{"formula": "trigonal CrPaSiO6", "sg": "No. 163", "xc": "r²SCAN+U", "V/N [Å^3/atom]": 10.6}
{"formula": "hexagonal K3As (0001) surface", "sg": "No. 194", "case": "K-terminated, with KAs beneath", "xc": "r²SCAN+rVV10", "perpendicular relaxation of the outermost potassium atoms away from the slab's central plane [angstrom]": 0.02}
{"formula": "hexagonal ZrNi2Zn3", "sg": "No. 191", "xc": "HSE06 hybrid DFT", "remark": "doubtful: the average over energy may be far from the value at the Fermi level itself, and can even change the other way", "mean density of states in a window of roughly ±0.2 eV centred on EF [states/eV per atom]": 0.440}
{"formula": "triclinic BaCu2SnSeS3", "sg": "No. 1", "case": "n-type carriers", "xc": "r²SCAN+SOC", "Seebeck coefficient S at T = 600 K and doping concentration 1e+18 cm⁻³ [μV/K]": -442, "Seebeck coefficient S at T = 600 K and doping concentration 1e+19 cm⁻³ [μV/K]": -250, "Seebeck coefficient S at T = 600 K and doping concentration 1e+20 cm⁻³ [μV/K]": -100, "Seebeck coefficient S at T = 600 K and doping concentration 1e+21 cm⁻³ [μV/K]": -49}
{"formula": "Ruddlesden-Popper Sr3Cr2O7", "xc": "r²SCAN+U", "K0 [GPa]": 149}
{"formula": "tetragonal SnO2", "sg": "No. 137", "xc": "DFT (PBEsol)", "remark": "doubtful: the cell is unstable against strain in DFT", "single-crystal elastic constant C11 [GPa]": 274.0, "single-crystal elastic constant C12 [GPa]": 249.6, "single-crystal elastic constant C13 [GPa]": 75.91, "single-crystal elastic constant C33 [GPa]": 211.3, "single-crystal elastic constant C44 [GPa]": -16.21}
{"formula": "Sr2Pd5Sn3", "sg": "Ibam", "xc": "r2SCAN meta-GGA", "average net Bader charge per Sr atom [e]": 1.44, "average net Bader charge per Pd atom [e]": -0.73, "average net Bader charge per Sn atom [e]": 0.26}
{"formula": "InGaBAlP4", "sg": "Pm", "xc": "BLYP", "ΔEf [eV atom⁻¹]": -0.30}
{"formula": "rhombohedral GaHf4S8", "sg": "No. 166", "xc": "r2SCAN meta-GGA", "Ga 4s orbital occupancy per atom": 1.9, "barycentre of the filled part of the Ga 4s band referenced to the Fermi energy [eV]": -4.55, "Ga 4p orbital occupancy per atom": 1.0, "Hf 5d orbital occupancy per atom": 2.7, "S 3p orbital occupancy per atom": 4.6, "barycentre of the filled part of the S 3p band referenced to the Fermi energy [eV]": -4.20}
{"formula": "Zr4TiZn", "sg": "P4/mmm", "xc": "rMS-RPBEl", "remark": "doubtful: it includes the strain energy of another functional's geometry", "ΔEf [eV atom⁻¹]": -0.06}
{"formula": "orthorhombic TaV2Sb", "sg": "No. 40", "xc": "r²SCAN+SOC", "magnetic anisotropy energy density [MJ/m³]": 0.044, "MCA energy [meV per magnetic atom]": 0.018}
{"formula": "tetragonal MgBeSn2P4", "sg": "No. 82", "case": "point defect Sb_{Sn}, 2b position, fractional coordinates 0, 0, 0.5", "xc": "r²SCAN with HSE06 band edges", "number of unpaired electrons (q = +1)": 0.00, "number of unpaired electrons (q = 0)": 1}